Simulation summary

triclinic potassium gadolinium molybdate; DFT-r2SCAN; hole mass 2° off the a-axis 4.8 mₑ; hole effective mass along [01−1] 20 mₑ; m_h* (28° from b*) 35 mₑ
CuAgF4 (I4/mcm); DFT-r2SCAN; effective mass of holes in the a–b plane 3.4 mₑ; hole effective mass along the c axis 9.0 mₑ
ScAgTe2 (R3m); r²SCAN+rVV10; effective mass of holes in the a–b plane 0.26 mₑ; hole effective mass along the c axis 0.74 mₑ
Ba2SiSe2S2 (P21/m); r²SCAN+rVV10; b-axis hole mass m_h,b 0.22 mₑ; hole effective mass along the c axis 7.5 mₑ; m_h* normal to the bc plane 39 mₑ
TlI-type silver chloride; DFT-r2SCAN; hole effective mass along the c axis 0.55 mₑ; m*_h,a 0.75 mₑ
RbCsGeOSeS (C2/m); r²SCAN+rVV10; b-axis hole mass m_h,b 3.4 mₑ; valence-band hole effective mass at an angle of 7° to c 4.9 mₑ; hole effective mass at 7° from the normal to the bc plane 10 mₑ
C14H14BrF3O2 (P-1); r²SCAN+rVV10; effective mass of holes at an angle of 3° to [111] 5.4 mₑ
C18H18Cl2F4N2Pd (P-1); r²SCAN+rVV10; effective mass of holes at an angle of 11° to [110] 20 mₑ
SnCdTl2Br6 (R3); r²SCAN+rVV10; effective mass of holes in the a–b plane 0.93 mₑ; hole effective mass along the c axis 0.92 mₑ
MnZn2SbO6 (P1); r²SCAN+U; m_h* (16° from b*) 3.3 mₑ; effective mass of holes at an angle of 12° to [101] 12 mₑ; effective mass of holes at an angle of 14° to [11−1] 22 mₑ
C2H2Cu3I2N3 (P2/c); r²SCAN+rVV10; b-axis hole mass m_h,b 0.48 mₑ; hole mass 2° off the a-axis 40 mₑ
K5HF4 (R-3m); DFT-r2SCAN; effective mass of holes in the a–b plane 3.0 mₑ
Mn3O5B (P2/m); r²SCAN+U; hole effective mass at 17° from the normal to the ab plane 11 mₑ; b-axis hole mass m_h,b 11 mₑ; hole mass 17° off the a-axis 17 mₑ
RuAgO3 (R-3c); DFT-r2SCAN; effective mass of holes in the a–b plane 1.1 mₑ; hole effective mass along the c axis 2.9 mₑ
HgPb2S2I2 (C2/m); r²SCAN+rVV10; b-axis hole mass m_h,b 1.4 mₑ; hole effective mass at 8° from the normal to the ab plane 2.3 mₑ; hole mass 8° off the a-axis 6.2 mₑ
MgMn3P4O14 (P21/c); r²SCAN+U; hole effective mass at 5° from the normal to the bc plane 21 mₑ; b-axis hole mass m_h,b 43 mₑ